{"compound": "hexagonal Pd7Fe2", "space_group": "P-62m", "system": "constrained to the Fe2Ni7 lattice", "method": "optPBE-vdW", "total magnetic moment per atom [μ_B/atom]": 0.86}
{"compound": "orthorhombic NiTaB2", "space_group": "Cmcm", "method": "r2SCAN", "remark": "the magnetic order is undecided", "total magnetic moment per atom [μ_B/atom]": 0.00}
{"compound": "monoclinic Zr6Hf5N15", "space_group": "C2/m", "method": "r2SCAN", "total magnetic moment per atom [μ_B/atom]": 0.00}
{"compound": "monoclinic FeHf2Sb", "space_group": "P21/m", "method": "r2SCAN", "total magnetic moment per atom [μ_B/atom]": 0.00}
{"compound": "monoclinic GdCd4O10B3", "space_group": "Cm", "method": "PBE0", "remark": "in its own antiferromagnetic order", "total magnetic moment per atom [μ_B/atom]": 0.00}
{"compound": "tetragonal CuFeNb6", "space_group": "I4/mmm", "method": "r2SCAN", "total magnetic moment per atom [μ_B/atom]": 0.00}
{"compound": "orthorhombic OsPaMg2O8", "space_group": "Cmmm", "method": "r2SCAN", "total magnetic moment per atom [μ_B/atom]": 0.00}
{"compound": "RuCoCuAl", "space_group": "P4mm", "method": "r2SCAN", "total magnetic moment per atom [μ_B/atom]": 0.54}
{"compound": "La5IrIn2", "space_group": "Pbam", "method": "r2SCAN+rVV10", "total magnetic moment per atom [μ_B/atom]": 0.00}
{"compound": "orthorhombic In4Cu2Fe", "space_group": "Fmmm", "method": "r2SCAN", "total magnetic moment per atom [μ_B/atom]": 0.30}
{"compound": "rhombohedral MnMgF6", "space_group": "R-3", "method": "r2SCAN+U", "total magnetic moment per atom [μ_B/atom]": 0.38}
{"compound": "orthorhombic NiPd", "space_group": "Cmcm", "system": "↑↓↑↓ spin stacking of (100) planes", "method": "mBEEF", "total magnetic moment per atom [μ_B/atom]": 0.00}
{"compound": "monoclinic PdCaF5", "space_group": "C2/c", "method": "r2SCAN", "total magnetic moment per atom [μ_B/atom]": 0.00}
{"compound": "rhombohedral AlCuSr2", "space_group": "R3m", "method": "r2SCAN+rVV10", "total magnetic moment per atom [μ_B/atom]": 0.07}
{"compound": "monoclinic Pu3NH5", "space_group": "C2/c", "method": "r2SCAN", "total magnetic moment per atom [μ_B/atom]": 0.00}
{"compound": "monoclinic Co7La3B2", "space_group": "C2/m", "method": "r2SCAN", "total magnetic moment per atom [μ_B/atom]": 0.29}